Simulation summary

Within revTPSS, CaF<sub>2</sub> (calcium fluoride) [Fm-3m] is found to have a unit cell volume of 164.0 Å³ and a number of formula units Z of 4. Within r2SCAN, Tl<sub>3</sub>AsO<sub>4</sub> (thallium(I) arsenate) [P6<sub>3</sub>] is found to have a unit cell volume (16 atoms) of 344.3 Å³. hexagonal zinc telluride [P6<sub>3</sub>mc] was studied in PET-MAD-S 1.6+D3(BJ) (machine-learned potential), where its unit cell volume equals 111.9 Å³ and its number of formula units Z equals 2. Ra<sub>2</sub>HoSbO<sub>6</sub> [Fm-3m] was studied in r2SCAN, where its unit cell volume (40 atoms) equals 614.0 Å³ and its volume per atom equals 15.35 Å³. Within r2SCAN, Sc3TaN4 [Cmmm] is found to have a unit cell volume of 176.3 Å³ and a number of formula units Z of 2. Within r²SCAN+U, Na3LiZnFeO6 [C2] is found to have a unit cell volume of 243.4 Å³ and a number of formula units Z of 2. W<sub>3</sub>MoTe<sub>7</sub>Se [Pm] was studied in PBE+D3(BJ), where its unit cell volume equals 286.1 Å³ and its number of formula units Z equals 1. Sr3NbFe2S9 [P-3m1] was studied in r2SCAN (remark: doubtful), where its unit cell volume (Z = 1) equals 319.8 Å³. V<sub>2</sub>Co<sub>9</sub>Ni<sub>12</sub>C<sub>6</sub> [Fm-3m] was studied in PBE, where its unit cell volume equals 1094 Å³ and its number of atoms in the cell equals 116. Within PBE, Li<sub>2</sub>FeP<sub>2</sub>Se<sub>6</sub> [P312] is found to have a unit cell volume of 248.0 Å³ and a number of atoms in the cell of 11. InSe [I4/mcm] was studied in r2SCAN, where its unit cell volume (Z = 8) equals 452.8 Å³. Within r²SCAN+rVV10, RuIrO3(TeO3) [P21] is found to have a unit cell volume of 218.0 Å³, a number of formula units Z of 2 and a volume per atom of 12.11 Å³.